First-principles data

formula; space group; method; result
Y2CoNiB2N2; P-4m2; MACE-MPA-0 (machine-learned potential); "unit cell volume 90.80 Å³; number of formula units Z 1"
TmZn; Pm-3m; revPBE+D3; unit cell volume (Z = 1) 41.42 Å³
orthorhombic Cu2GaSr2; No. 71; r2SCAN; unit cell volume (Z = 2) 241.7 Å³
trigonal C3CsF15Hf6N6O2; No. 156; r2SCAN; "unit cell volume (33 atoms) 528.7 Å³; volume per atom 16.02 Å³"
tetragonal Al4CuRh2; No. 139; HSE06; unit cell volume (Z = 2) 200.8 Å³
C54-Si2Ti; -; SevenNet-0 (machine-learned potential); "unit cell volume 341.5 Å³; number of atoms in the cell 24"
K2LiIrH6; P-3m1; PBEsol0+SOC; "unit cell volume (10 atoms) 137.2 Å³; volume per atom 13.72 Å³"
trigonal PtSe6Zr2; No. 162; r2SCAN+rVV10; unit cell volume (Z = 1) 223.9 Å³
trigonal Pt4S4Se6Ti; No. 156; rev-vdW-DF2; unit cell volume (15 atoms) 301.5 Å³
tetragonal Cl10KLiSn4; No. 97; PBEsol; "unit cell volume 805.1 Å³; number of atoms in the cell 32"
Mg7OsBe8Si16P32; P1; r2SCAN; unit cell volume (64 atoms) 1191 Å³
Ta4Co7Ag; R-3m; PBEsol; "unit cell volume (hexagonal axes) 461.4 Å³; number of atoms in the cell 36"
orthorhombic SSe3Sn4; No. 47; PBE; "unit cell volume 217.1 Å³; number of formula units Z 1"
Cl2·2H2O; Cm; r2SCAN+D4; "unit cell volume 240.0 Å³; number of atoms in the cell 16; volume per atom 15.00 Å³"
CaHfP; P4/nmm; r2SCAN; "unit cell volume 129.6 Å³; number of formula units Z 2"
Mg3ZnGa3; C2/m; r2SCAN; "unit cell volume (Z = 4) 529.5 Å³; volume per atom 18.91 Å³"